DFT results

r2SCAN with HSE06 band edges predicts that F on O's site in H-LaBO3 (P21/m) (site 4f at 0.34 0.02 0.67) has a PL band width W(300 K) for hole capture by the -1 state of 0.86 eV.
r2SCAN with HSE06 band edges gives N on As's site in Ti2RhIrAs2 (Pm) (site 1b at 0.12 0.5 0.88) a PL band width W(300 K) for hole capture by the -1 state of 0.36 eV.
r2SCAN with HSE06 band edges predicts that interstitial H in HfAs8O18 (C2/c) has a PL band width W(300 K) for hole capture by the -1 state of 0.70 eV.
r2SCAN with HSE06 band edges gives calcium on the magnesium site in double perovskite calcium magnesium tungstate (remark: further charges may be stable) an emission bandwidth at 300 K for electron capture by a center of charge +1 of 0.75 eV.
r2SCAN+rVV10 with HSE06 band edges predicts that a missing tellurium atom in rhombohedral RhTe₆I₃ (#167) (remark: further charges may be stable) has an emission bandwidth at 300 K for electron capture by a center of charge +1 of 0.22 eV.
r2SCAN with HSE06 band edges gives F on O's site in fergusonite LuNbO4 (C2/c) (site 8f at 0.17 0.29 0.66) (remark: further charges may be stable) a PL band width W(300 K) for hole capture by the 0 state of 0.64 eV.
r2SCAN with HSE06 band edges predicts that Li on Ca's site in Ca4Al2Si2O11 (C2) (site 2a at 0 0 0) (remark: further charges may be stable) has an emission bandwidth at 300 K for electron capture by a center of charge 0 of 0.74 eV.
r2SCAN with HSE06 band edges predicts that a titanium-on-tantalum substitution in 1:2 ordered perovskite barium magnesium tantalate has an emission bandwidth at 300 K for electron capture by a center of charge 0 of 0.69 eV.